DFT results

Hf<sub>6</sub>Co<sub>5</sub>Ru (Immm) was studied in DFT (r2SCAN), where its magnetisation equals 0.30 T and its spin polarisation at Fermi level equals 65 %.
Sc2MgPd2 (P4/mbm) was studied in DFT (r2SCAN), where its interband ε2 (3 eV) equals 9.5 and its interband ε2 (5 eV) equals 7.7.
Within r2SCAN+U, Sr<sub>2</sub>CoIrO<sub>6</sub> (P-1) is found to have a bulk over shear modulus of 3.29, a longitudinal sound speed of 5.40 km/s, a transverse sound speed of 2.51 km/s, a mean sound speed of 2.83 km/s, a Debye temperature of 365 K and a minimum lattice thermal conductivity of 1.1 W/(m K).
Ti<sub>2</sub>Rh<sub>2</sub>Co<sub>2</sub>ZnAl (P4mm) was studied in DFT (r2SCAN), where its density equals 8.131 g/cm³ and its mean distance to the nearest neighbour equals 2.539 Å.
Within DFT (r2SCAN), YPtSi (P-6m2) is found to have an absorption of a small sphere in water (400 to 700 nm) of 32 μm²/μm³ and an absorption of a small sphere in water (700 to 1350 nm) of 6.8 μm²/μm³.
Within DFT (r2SCAN), Sr<sub>2</sub>MgS<sub>3</sub> (Pnma) is found to have an electronic permittivity of 4.38, an ionic permittivity of 6.80, a refractive index of 2.09, a birefringence of 0.023, a reflectance below the gap of 0.125 and an electronic polarisability of 18.7 Å³ per formula unit.
Mg<sub>3</sub>Ga<sub>7</sub> (C2/m) was studied in DFT (r2SCAN), where its formation energy equals -0.1 eV/atom.
The (001) surface of Mn2Pd3 (I4/mmm) (15.5 Å film) was studied in DFT (r2SCAN) (remark: not the ground state), where its surface energy equals 1.4 J/m2.
Within r2SCAN+rVV10 with HSE06 band edges, cubic FeSi(110) covered by cubic TmNiSb(110) (remark: 4f levels left out) is found to have a valence offset (film less substrate) of 0.255 eV and a conduction offset (film less substrate) of -0.817 eV.
Within DFT (r2SCAN), Na<sub>2</sub>Cu<sub>2</sub>TeO<sub>6</sub> (C2/m) is found to have an isochoric specific heat at 298 K of 0.541 J/(g K).
La12Ga20O47Se (P1) was studied in hybrid DFT (HSE06), where its theoretical band gap equals 3.6 eV.
Zr4AlSnC2 (P-6m2) was studied in DFT (r2SCAN), where its formation energy equals -0.8 eV/atom.
Within DFT (r2SCAN), delafossite PdCoO<sub>2</sub> (R-3m) is found to have a lowest optical phonon at the zone centre (negative if imaginary) of 162.2 cm⁻¹.
Within DFT (r2SCAN), La2YRh4Sn3 (P-4m2) is found to have an interband ε2 (3 eV) of 13 and an interband ε2 (5 eV) of 7.0.
Within N12, Cu<sub>2</sub>InGaTe<sub>4</sub> (I-42m) (biaxially strained by +1% in the (001) plane) is found to have a lowest optical phonon at the zone centre (negative if imaginary) of 51.60 cm⁻¹.
Within r2SCAN+U, W<sub>3</sub>O<sub>8</sub> (Cmmm) is found to have a net magnetic moment of 0.2 μB/atom.
Ca4Cu4Si3 (Cmcm) was studied in hybrid DFT (HSE06), where its theoretical band gap equals 0.0 eV.
a hexagonal MoC(10-10)/cubic Fe(100) stack was studied in r2SCAN+rVV10, where its work of separation equals 5.00 J/m², its shortest distance across equals 2.03 Å and its contact potential equals 1.56 eV.
Within hybrid DFT (HSE06), RbNaCeCl<sub>6</sub> (P-31c) is found to have a theoretical least direct gap of 3.33 eV and a theoretical band gap with spin-orbit coupling of 3.24 eV.
Within DFT (r2SCAN), TiTaCuAu (P4mm) is found to have a theoretical band gap of 0.0 eV.
Sc<sub>3</sub>PdIn<sub>3</sub>Ge<sub>2</sub> (P-62m) was studied in DFT (r2SCAN), where its field gradient Vzz (Ge) equals -8.45 ×10²¹ V/m², its field gradient's asymmetry (Ge) equals 0.00, its quadrupole coupling size (Ge) equals 40.0 MHz and its highest NQR line (Ge) equals 6.67 MHz.
LiCoBr<sub>3</sub> (Ama2) was studied in r2SCAN+U+rVV10 shifted to the HSE06 gap, where its refractive index at 589 nm (along a) equals 1.83, its refractive index at 589 nm (along b) equals 1.81 and its refractive index at 589 nm (along c) equals 1.86.
N-type conduction in CaAlH<sub>5</sub> (P2<sub>1</sub>/c) was studied in r2SCAN+SOC, where its Seebeck coefficient at 600 K (doping 1e+18 per cm³) equals -552 μV/K, its Seebeck coefficient at 600 K (doping 1e+19 per cm³) equals -355 μV/K and its Seebeck coefficient at 600 K (doping 1e+20 per cm³) equals -171 μV/K.
Na<sub>2</sub>MnTiS<sub>4</sub> (P2/m) was studied in DFT (r2SCAN), where its mean phonon frequency equals 192 cm-1, its Debye temperature of the mean phonon frequency equals 369 K, its widest phonon gap equals 0 cm-1, its zero point energy equals 35.7 meV/atom and its isochoric specific heat at 298 K equals 0.666 J/(g K).